r2SCAN+rVV10 predicts that CsMgBr3 (cesium magnesium bromide) (P6_3/mmc) has a rms displacement along one axis at 298 K (Cs) of 0.180 Å, a rms displacement along one axis at 298 K (Mg) of 0.140 Å and a rms displacement along one axis at 298 K (Br) of 0.148 Å. r2SCAN+rVV10 gives Y4FeAs4O (P2_1/m) a density of 5.52 g/cm³, an energy above competing phases of 57 meV/atom, a cohesive energy of 5.57 eV/atom and a states at Fermi level of 0.14 per eV per atom.